1. NbNiB in Cmcm: r²SCAN states at the Fermi level per eV per atom of its element (Nb 4d) 0.56, states at the Fermi level per eV per atom of its element (Ni 3d) 0.53, states at the Fermi level per eV per atom of its element (B 2p) 0.062
2. La3BiN in Pm-3m: r2SCAN+rVV10 states at the Fermi level per eV per atom of its element (La 5d) 1.00, states at the Fermi level per eV per atom of its element (La 4f) 0.16, states at the Fermi level per eV per atom of its element (Bi 6s) 0.016, states at the Fermi level per eV per atom of its element (Bi 6p) 0.16, states at the Fermi level per eV per atom of its element (N 2p) 0.080
3. Hf4NbRu5 in P4/mmm: r²SCAN states at the Fermi level per eV per atom of its element (Hf 5d) 0.17, states at the Fermi level per eV per atom of its element (Nb 4d) 1.00, states at the Fermi level per eV per atom of its element (Ru 4d) 0.42
4. Pd12Zn3As in P4/mmm: r²SCAN states at the Fermi level per eV per atom of its element (Pd 4d) 0.95, states at the Fermi level per eV per atom of its element (Zn 3d) 0.015, states at the Fermi level per eV per atom of its element (As 4s) 0.031, states at the Fermi level per eV per atom of its element (As 4p) 0.36